First-principles data

(C6H8N2)(C6Br2F4) (space group #2) by r2SCAN+rVV10 → stiffness coefficient c11 14.8 GPa, stiffness coefficient c12 12.1 GPa, stiffness coefficient c13 13.4 GPa, stiffness coefficient c22 23.1 GPa, stiffness coefficient c23 12.2 GPa, stiffness coefficient c33 24.0 GPa
Na2BeO2 (space group #14) by r²SCAN → stiffness coefficient c11 99.1 GPa, stiffness coefficient c12 33.2 GPa, stiffness coefficient c13 51.9 GPa, stiffness coefficient c22 115 GPa, stiffness coefficient c23 49.0 GPa, stiffness coefficient c33 86.8 GPa
Sr2PdMoO6 (space group #12) by r²SCAN → stiffness coefficient c46 3.1 GPa
Y3ScO6 (space group #36) by r²SCAN → stiffness coefficient c11 245 GPa, stiffness coefficient c12 91.0 GPa, stiffness coefficient c13 78.9 GPa, stiffness coefficient c22 277 GPa, stiffness coefficient c23 70.1 GPa, stiffness coefficient c33 335 GPa
Sc2ZrNiAu2Al3 (space group Amm2) by r²SCAN → stiffness coefficient c44 52.9 GPa, stiffness coefficient c55 84.2 GPa, stiffness coefficient c66 86.4 GPa
Fr2LiIr(CN)6 (space group #225) by r²SCAN → stiffness coefficient c11 49.9 GPa, stiffness coefficient c12 16.7 GPa, stiffness coefficient c44 3.7 GPa
KZr2F8 (space group #12) by r²SCAN → stiffness coefficient c11 218 GPa, stiffness coefficient c12 48.2 GPa, stiffness coefficient c13 38.5 GPa, stiffness coefficient c22 170 GPa, stiffness coefficient c23 42.4 GPa, stiffness coefficient c33 184 GPa
Sc8CP3Se3 (space group #166) by r²SCAN → stiffness coefficient c11 166 GPa, stiffness coefficient c12 41.9 GPa, stiffness coefficient c13 49.9 GPa, stiffness coefficient c33 142 GPa, stiffness coefficient c44 65.8 GPa, stiffness coefficient c14 -14.8 GPa
CaAlH5 (space group #14) by r²SCAN → stiffness coefficient c46 -5.3 GPa
CsKMnBr4 (space group P21/m) by r2SCAN+U+rVV10 (remark: elastically unstable) → stiffness coefficient c46 -2.7 GPa
Th5Pb4 (space group #193) by r²SCAN → stiffness coefficient c11 140 GPa, stiffness coefficient c12 56.2 GPa, stiffness coefficient c13 37.7 GPa, stiffness coefficient c33 143 GPa, stiffness coefficient c44 36.0 GPa
CuMg14FeO16 (space group #47) by r2SCAN+U → stiffness coefficient c11 301 GPa, stiffness coefficient c12 114 GPa, stiffness coefficient c13 116 GPa, stiffness coefficient c22 277 GPa, stiffness coefficient c23 116 GPa, stiffness coefficient c33 246 GPa